{"compound": "MgLaAgGe2", "space_group": "F222", "method": "PBEsol", "electronic DOS in a window of about ±0.4 eV centered on the Fermi energy [states/eV per atom]": 0.447, "highest zone-center phonon frequency of the computed cell [cm⁻¹]": 268.6}
{"compound": "ordered Hf0.5Ti0.5W2N", "space_group": "P4mm", "system": "1:1 superlattice", "method": "PBEsol", "electronic DOS in a window of about ±0.4 eV centered on the Fermi energy [states/eV per atom]": 0.590, "highest zone-center phonon frequency of the computed cell [cm⁻¹]": 674.6}
{"compound": "Rh3SmC", "space_group": "Pm-3m", "method": "PBEsol+U", "electronic DOS in a window of about ±0.4 eV centered on the Fermi energy [states/eV per atom]": 1.155, "DOS spin polarization near E_F [%]": 69.25, "largest on-site spin moment [μB]": 5.359}
{"compound": "SnInMg2Sr", "space_group": "Fmm2", "method": "vdW-DF-cx", "electronic DOS in a window of about ±0.4 eV centered on the Fermi energy [states/eV per atom]": 0.282}
{"compound": "Ca2TaNb3Ru6", "space_group": "I4mm", "method": "AM05", "electronic DOS in a window of about ±0.4 eV centered on the Fermi energy [states/eV per atom]": 0.635}
{"compound": "Ni3PtCo3Mn", "space_group": "Pmm2", "system": "Fe atom occupying a Pt lattice site (Fe_Pt), substituted fraction x = 1/4", "method": "PBEsol", "electronic DOS in a window of about ±0.4 eV centered on the Fermi energy [states/eV per atom]": 1.307, "DOS spin polarization near E_F [%]": -19.99, "net spin magnetic moment per cell [μB]": 40.76, "largest on-site spin moment [μB]": 2.795}
{"compound": "CoMoV3Ti3", "space_group": "R3", "method": "HSE06", "electronic DOS in a window of about ±0.4 eV centered on the Fermi energy [states/eV per atom]": 0.714}
{"compound": "InSc4GeC2", "space_group": "P-6m2", "system": "neutral Ge-on-C antisite (Ge_C), 32-atom host supercell", "method": "HSE06", "electronic DOS in a window of about ±0.4 eV centered on the Fermi energy [states/eV per atom]": 0.300}